Task: estimate the r2SCAN+rVV10 result for TlV3O12Se2 (space group P63, no. 173).
Answer: mean on site force constant (Tl) 17 N/m, mean on site force constant (V) 585 N/m, mean on site force constant (Se) 514 N/m and mean on site force constant (O) 250 N/m

Q: What does r2SCAN+rVV10 give for r-boron nitride?
A: The mean on site force constant (B) is 633 N/m and the mean on site force constant (N) is 656 N/m.